Computed values

Calculations on Mn5Fe2Ni3 (space group P4/mmm) with DFT (PBEsol) yield a lattice parameter a of 2.849 Å, a c of 13.95 Å, a mass per unit volume of 8.247 g/cc, an average nearest-neighbor distance ⟨d_NN⟩ of 2.442 Å and a smallest interatomic separation of 2.426 Å.

Calculations on Rh7In (space group Fm-3m) with r2SCAN meta-GGA yield an unscreened Drude plasma energy of 7.30 eV, a localized surface plasmon resonance quality factor −ε_1/ε_2 at 633 nm of 1.4, an absorptance averaged over the solar spectrum in the opaque limit of 20 %, a daylight transmission at 10 nm thickness of 17 % and a mean interband ε″ (800–2500 nm) of 60.

Calculations on HfZnGaAl (space group Pmmm) with r2SCAN meta-GGA yield an imaginary part of the interband dielectric function at 0.5 eV of 7.3, an imaginary part of the interband dielectric function at 0.75 eV of 12, an imaginary part of the interband dielectric function at 1 eV of 13, an imaginary part of the interband dielectric function at 1.25 eV of 13, an imaginary part of the interband dielectric function at 1.5 eV of 13 and an imaginary part of the interband dielectric function at 2 eV of 20.

Calculations on Pd7Se2 (space group P21/c) with r2SCAN meta-GGA yield an elastic stiffness C46 of -0.4 GPa.